r²SCAN+rVV10 run on Cs1 Nb1 O6 Te1 (P312) finished: conventional cell volume = 161.5 Å³, number of formula units Z = 1
r²SCAN+rVV10 run on Si1 Te3 Y1 (R-3) finished: conventional cell volume (hexagonal axes, Z = 6) = 993.6 Å³
r²SCANh run on Be1 Ca16 La7 O48 Sb8 (P1) finished: conventional cell volume (80 atoms) = 1098 Å³
r2SCAN run on Ca3 O8 Sc4 (Cmcm) finished: conventional cell volume (Z = 4) = 722.4 Å³
PBE run on CaGaGeH (P3m1) finished: conventional cell volume (4 atoms) = 71.65 Å³
rev-vdW-DF2 run on Hf1 Mo1 Pt1 Ti1 (I4/mmm) finished: conventional cell volume = 269.5 Å³, number of atoms in the cell = 16
r2SCAN run on C16 Zr2Fe finished: conventional cell volume = 228.1 Å³, number of formula units Z = 4, volume per atom = 19.01 Å³
r2SCAN run on Al3 Fe4 Mn1 (P4/mmm) finished: conventional cell volume = 102.6 Å³, number of atoms in the cell = 8, volume per atom = 12.82 Å³
r²SCAN+rVV10 run on Cl4 H1 K5 (I4/m) finished: conventional cell volume = 582.0 Å³, number of formula units Z = 2
r2SCAN run on GdMgGa (P-62m) finished: conventional cell volume = 206.6 Å³, number of atoms in the cell = 9
MACE-MPA-0 (machine-learned potential) run on Sn (P63/mmc) finished: conventional cell volume (8 atoms) = 285.2 Å³
LDA run on Br1 H3 Sn1 (Cmc21) finished: conventional cell volume (20 atoms) = 339.5 Å³, volume per atom = 16.98 Å³
MACE-MPA-0 (machine-learned potential) run on Ga4 Mo1 O16 Sb2 W1 (Immm) finished: conventional cell volume = 540.0 Å³, number of formula units Z = 2
EAM (force field) run on Al2 Co1 Ni1 (Pmma) finished: conventional cell volume = 90.99 Å³, number of atoms in the cell = 8
HSE06 run on Ba1 Pd1 Te1 (I41md) finished: conventional cell volume = 353.9 Å³, number of formula units Z = 4, volume per atom = 29.49 Å³
r2SCAN run on Ga2 Mo1 O6 (Pbcn) finished: conventional cell volume (36 atoms) = 375.8 Å³
r2SCAN run on Cd3MnS4 (Pmm2) finished: conventional cell volume (Z = 1) = 195.0 Å³, volume per atom = 24.38 Å³
PET-OMAD-S (machine-learned potential) run on N4 Nb1 Ta1 Ti2 (P2/m) finished: conventional cell volume (8 atoms) = 79.33 Å³, volume per atom = 9.916 Å³
LDA run on Be1 Mg1 O2 (P3m1) finished: conventional cell volume = 36.64 Å³, number of formula units Z = 1
MACE-MPA-0 (machine-learned potential) run on Ag2 O4 Sn1 Zn1 (C2/m) finished: conventional cell volume = 227.3 Å³, number of formula units Z = 2, volume per atom = 14.21 Å³
PET-OMat-S+D3(BJ) (machine-learned potential) run on Ag1 In1 S1 Se1 (I212121) finished: conventional cell volume = 414.0 Å³, number of atoms in the cell = 16, volume per atom = 25.87 Å³
EAM (force field) run on AgAl3 (Pmmn) finished: conventional cell volume = 133.3 Å³, number of atoms in the cell = 8
PBEsol run on WTeCrMoSe12 (P4) finished: conventional cell volume (16 atoms) = 474.1 Å³
PBE run on Co1 Ga5 Y1 (P4/mmm) finished: conventional cell volume = 122.3 Å³, number of atoms in the cell = 7